DFT results

We ran r2SCAN+U+rVV10 on tetragonal Cs<sub>4</sub>Mn<sub>3</sub>Cl<sub>10</sub> in I4/mmm and found that its volume of the conventional unit cell is 965.3 Å³ and its number of atoms in the cell is 34.
We ran r2SCAN+rVV10 on monoclinic Tl<sub>2</sub>MgNpS<sub>4</sub> in P2/m and found that its cell volume V (Z = 1) is 196.2 Å³.